Calculated properties

formula & symmetry & functional & ratio of absorption cross-section to particle volume for a small sphere suspended in water at wavelengths of 400 to 700 nm [μm²/μm³] & ratio of absorption cross-section to particle volume for a small sphere suspended in water at wavelengths of 700 to 1350 nm [μm²/μm³] \\
\hline
tetragonal barium copper silicide BaCu₆Si₂ & No. 123 & r2SCAN & 28 & 5.7 \\
orthorhombic intermetallic In₄SnBi & No. 59 & r2SCAN & 5.9 & 1.5 \\
tetragonal intermetallic Mg₄Au & No. 87 & r2SCAN & 7.5 & 2.1 \\
orthorhombic calcium lanthanum copper germanide CaLaCuGe₃ & No. 69 & r2SCAN & 13 & 5.7 \\